Simulation summary

[GGA-PBEsol] La2Zn7Ag [Amm2]: unit cell volume = 384.4 Å³, number of atoms in the cell = 20
[HSE12] intermetallic CsKInBi [R3m]: unit cell volume (hexagonal axes, Z = 3) = 540.5 Å³
[GGA-PBEsol] Ga4Al2SbAs5 [C2]: unit cell volume = 457.0 Å³, number of formula units Z = 2
[GGA-PBE] ordered Ga0.25Al0.75As [P3m1]: unit cell volume (8 atoms) = 190.2 Å³, volume per atom = 23.77 Å³
[PET-MAD-S 1.6 (machine-learned potential)] BaPbAl4Se4Te4 [C222]: unit cell volume = 882.5 Å³, number of atoms in the cell = 28, volume per atom = 31.52 Å³
[r²SCAN] intermetallic Rh2Pt2Ni3Al7 [P4/mmm]: unit cell volume (14 atoms) = 181.1 Å³, volume per atom = 12.94 Å³
[optB88-vdW] Ba2InSbSe5 [Cmc21]: unit cell volume = 1097 Å³, number of formula units Z = 4
[r²SCAN] MgSiSbP [I212121]: unit cell volume = 401.1 Å³, number of formula units Z = 4
[PBE+D3(BJ)] niobium molybdenum sulfide NbMoS4 [Cm]: unit cell volume (24 atoms) = 424.1 Å³
[PET-OMat-S (machine-learned potential)] calcium indium gallium telluride Ca2In3GaTe8 [Pm]: unit cell volume = 484.4 Å³, number of formula units Z = 1
[r²SCAN] YWO4Cl [C2/m]: unit cell volume (28 atoms) = 488.6 Å³, volume per atom = 17.45 Å³
[GGA-PBEsol] Zr3FeO [Pm-3m] (remark: not the ground state): unit cell volume = 82.72 Å³, number of atoms in the cell = 5